r2SCAN+rVV10 predicts that GaSbO$_3$ (R-3) has a magnetic moment per formula unit of 0.00 μB.

v2-sregTM predicts that FeCo$_2$Rh intermetallic (I4/mmm) (remark: another spin order may be lower) has a magnetic moment per formula unit of 6.93 μB.

r2SCAN+rVV10 gives Sb(SH)S (Pnma) a magnetic moment per formula unit of 0.00 μB.

rev-vdW-DF2 predicts that Mo3VS3Se5 (P3m1) (remark: another spin order may be lower) has a magnetic moment per formula unit of 0.67 μB.

revPBE gives GdScO3 (Pnma) (remark: in its own antiferromagnetic order) a magnetic moment per formula unit of 0.00 μB.

DFT-PBEsol predicts that the erbium aluminum silicide ErAlSi$_2$ (P-3m1) (remark: another spin order may be lower) has a magnetic moment per formula unit of 2.43 μB.

DFT (r2SCAN) gives the strontium gadolinium oxide Sr$_2$Gd$_2$O$_5$ (Cmcm) a magnetic moment per formula unit of 0.00 μB.

DFT-PBE predicts that super-tetragonal bismuth iron oxide (remark: not the ground state) has a magnetic moment per formula unit of 4.92 μB.

MS0 gives the niobium vanadium chloride NbVCl$_6$ (Fm-3m) (remark: another spin order may be lower) a magnetic moment per formula unit of 2.0 μB.

DFT (r2SCAN) predicts that the yttrium platinum phosphide YPt$_3$P (P4mm) has a magnetic moment per formula unit of 0.00 μB.

r2SCAN+rVV10 gives FeCo3Ni (P21/m) (remark: another spin order may be lower) a magnetic moment per formula unit of 9.04 μB.

hybrid DFT (HSE06) gives the iron cobalt silicide Fe$_2$Co$_3$Si$_3$ (Amm2) (remark: another spin order may be lower) a magnetic moment per formula unit of 7.93 μB.

DFT-PBEsol predicts that TbCd2Ga (Fm-3m) (remark: another spin order may be lower) has a magnetic moment per formula unit of 5.74 μB.

r2SCAN+rVV10 gives Sn4SeS3 (R3) a magnetic moment per formula unit of 0.00 μB.

DFT-PBE predicts that Li$_4$Au$_3$ intermetallic (I-43d) has a magnetic moment per formula unit of 0.00 μB.

r2SCAN+U gives the bismuth magnesium oxide Bi$_2$Mg$_8$O$_{11}$ (P2) a magnetic moment per formula unit of 0.00 μB.

r2SCAN0 predicts that CeSiO4 (I41/amd) has a magnetic moment per formula unit of 0.00 μB.

DFT (r2SCAN) gives the tantalum molybdenum nitride Ta$_2$MoN$_3$ (P-62m) a magnetic moment per formula unit of 0.00 μB.

DFT-PBEsol predicts that SbFeO$_3$ (P4mm) (remark: not the ground state) has a magnetic moment per formula unit of 5.00 μB.

DFT-PBEsol gives CoCu$_2$Al$_3$ intermetallic (P3m1) (remark: another spin order may be lower) a magnetic moment per formula unit of 0.52 μB.

DFT (r2SCAN) predicts that MnAg$_3$Au$_4$ intermetallic (I4/mmm) has a magnetic moment per formula unit of 4.46 μB.

DFT (r2SCAN) predicts that the potassium neptunium sulfide K$_2$Np$_2$S$_5$ (Cmce) has a magnetic moment per formula unit of 6.00 μB.

DFT (r2SCAN) predicts that the rhodium telluride Rh$_3$Te$_8$ (R-3) has a magnetic moment per formula unit of 0.00 μB.

r2SCAN+rVV10 predicts that YBi$_2$SbTe$_6$ (C2/m) has a magnetic moment per formula unit of 0.00 μB.